DFT results

compound & symmetry & case & functional & remark & net magnetization [μ_B/atom] & measured \\
\hline
MnZn5 & Cm & - & r²SCAN & - & 0.00 & - \\
Cs$_{3}$Y$_{3}$PuSe$_{8}$ & R-3m & - & r2SCAN+rVV10 & - & 0.00 & - \\
Co$_{4}$NiRhIr$_{2}$ & P4/mmm & - & r²SCAN & - & 1.47 & - \\
K$_{2}$LaPuSe$_{4}$ & P2/m & - & r2SCAN+rVV10 & - & 0.62 & - \\
CaMg30CrO32 & P4/mmm & - & r2SCAN+U & - & 0.06 & - \\
CeMnSe$_{3}$ & Pnma & - & r²SCAN & the magnetic order is undecided & 1.00 & - \\
K$_{6}$EuI$_{8}$ & Fm-3m & - & r2SCAN+rVV10 & - & 0.47 & - \\
YMn6Sn6 & P6/mmm & - & r²SCAN & - & 1.60 & - \\
CuScHf$_{3}$Ge$_{4}$Se$_{12}$ & R3m & - & r2SCAN+D4 & - & 0.00 & - \\
YFeAl & Imma & - & r²SCAN & the magnetic order is undecided & 0.00 & YFeAl (MgZn2 type, P63/mmc): saturation moment per atom = 0.033 μB \\
MnRh$_{2}$ZnSb & P3m1 & - & r²SCAN & the magnetic order is undecided & 0.79 & - \\
Pt$_{2}$SnVSe$_{6}$ & Pm & - & r2SCAN+rVV10 & the magnetic order is undecided & 0.14 & - \\
FeSO4 & Pnma & - & r2SCANh & in its own antiferromagnetic order & 0.00 & - \\
Zr2PdMn3Al2 & P3m1 & - & r²SCAN & - & 1.26 & - \\
Cs$_{4}$TlInSb$_{4}$ & Pnma & - & r2SCAN+rVV10 & - & 0.00 & - \\
ScMnCu$_{4}$Al$_{2}$ & P4/mmm & - & r²SCAN & - & 0.46 & - \\
Tl2MnBr2Cl2 & C2/m & - & r2SCAN+U+rVV10 & - & 0.00 & - \\
VAu$_{2}$ & Cmcm & - & MS2 & in its own antiferromagnetic order & 0.00 & - \\
ScZrMn17 & P1 & - & r²SCAN & - & 0.00 & - \\
MgRhBi & F-43m & - & r2SCAN+rVV10 & - & 0.00 & - \\
Sr$_{2}$Fe$_{3}$O$_{3}$Se$_{2}$ & Pbam & - & r²SCAN & - & 0.00 & - \\
ZnIn$_{2}$SnO$_{6}$ & Pna2$_{1}$ & - & r2SCAN+rVV10 & - & 0.00 & - \\
In$_{3}$AlF$_{6}$ & R-3 & - & r²SCAN & - & 0.00 & - \\
BaMn$_{2}$PAs(100) surface & I4mm & 5.7 Å film & PBEsol & - & 0.93 & - \\
TiMn$_{2}$Se$_{6}$ & P-3m1 & at 1 GPa & HSE06 & - & 0.67 & - \\
Sr$_{5}$Ca$_{6}$ & Immm & - & r²SCAN & - & 0.01 & - \\
CaAl$_{2}$Se$_{4}$ & R-3m & - & r²SCAN & - & 0.00 & - \\
SiS2-type BeCl$_{2}$ & - & - & HSE06+D3 & - & 0.00 & - \\
kotulskite (PdTe) & - & - & LDA & - & 0.00 & - \\
ZnV$_{2}$O$_{6}$ & C2/m & - & HSEsol & - & 0.00 & - \\
LiSi3B2 & Cm & - & r²SCAN & - & 0.00 & - \\
Ni$_{8}$Pt$_{2}$Si & C2/m & - & r²SCAN & - & 0.42 & - \\